Simulation summary

crystal; symmetry; theory; Reuss bulk modulus at 300 K by PBEsol [GPa]
Pa2Os3Al9; Cmcm; PBEsol, Reuss's bound at 300 K; 149.6
Tc3As7; Im-3m; PBEsol, Reuss's bound at 300 K; 159.8
rock salt scandium monobismuthide; -; PBEsol, Reuss's bound at 300 K; 62
Zr2SnB2; R-3m; PBEsol, Reuss's bound at 300 K; 147.5
ErZn2Ga2; I4/mmm; PBEsol, Reuss's bound at 300 K; 85.1
YCu4Al8; I4/mmm; PBEsol, Reuss's bound at 300 K; 103.5
LaB2C2; P4/mbm; PBEsol, Reuss's bound at 300 K; 152